First-principles data

Within r2SCAN+rVV10, BaNiGe (Cmce) is found to have a unit cell volume (Z = 8) of 593.9 Å³ and a volume per atom of 24.75 Å³. Within r2SCAN meta-GGA, orthorhombic Be3WO4N4F4 (#33) is found to have a cell volume (64 atoms) of 842.2 Å³.